DFT results

Task: estimate the r2SCAN+rVV10 result for La3MgAlSe7 [P63] (at 600 K).
Answer: cubic anharmonic force as a percentage of the harmonic force at classical thermal displacements 25, % of heat-carrying phonon scattering from 4ph processes 9 and 100 × κC/(κP + κC) 26